First-principles data

compound	symmetry	system	theory	remark	energy of defect formation with the Fermi level at the gap centre [eV]
Rh2BaSi9	C2/c, #15	Sb on the Si site, crystallographic site 4e at (0, 0.75, 0.25), synthesis conditions most favoring the defect	r²SCAN with HSE06 band edges	further charges may be stable	1.84
spinel MgY2Se4	-	Mg vacancy, in the growth limit that most favours this defect	r²SCAN+rVV10 with HSE06 band edges	-	1.45
V2ZrCaO8	I-4m2, #119	Li on the Ca site, in the growth limit that most favours this defect	r²SCAN with HSE06 band edges	-	1.19
K2GeF6	P-3m1, #164	K vacancy, in the growth limit that most favours this defect	r²SCAN with HSE06 band edges	further charges may be stable	-0.97
SnPO3F	P2_1/c, #14	H interstitial, in the growth limit that most favours this defect	r²SCAN+rVV10 with HSE06 band edges	-	1.47
perovskite GaYO3	-	N on the O site, 8d (0.2, 0.55, 0.7), at the defect's most favourable chemical potentials	r²SCAN with HSE06 band edges	-	2.25
SrS2	I4/mcm	N on S's site, in the growth that favours it most	r²SCAN with HSE06 band edges	-	3.95
AlGaAg2S4	I-4, #82	Ag vacancy, 2c site (0, 0.5, 0.25), most favorable growth conditions for this defect	r²SCAN with HSE06 band edges	further charges may be stable	-0.03
rock salt YN	Fm-3m, #225	Zr on the Y site, in the growth limit that most favours this defect	r²SCAN with HSE06 band edges	further charges may be stable; Its formation energy is below zero at every Fermi level, so either the crystal takes up this defect in bulk, or a competing phase that would limit it isn't listed	-0.89
AlCd2AgS4	I-42m, #121	Dy on the Cd site, in the growth limit that most favours this defect	r²SCAN with HSE06 band edges	-	0.87
ScAuSrTe3	P2_1/m, #11	Sc vacancy, in the growth limit that most favours this defect	r²SCAN+rVV10 with HSE06 band edges	-	1.23
LiC2O2	C2/m, #12	S on the O site, Wyckoff position 4h (0, 0.26, 0.5), at the chemical potential limit most favourable to the defect	r²SCAN with HSE06 band edges	-	0.84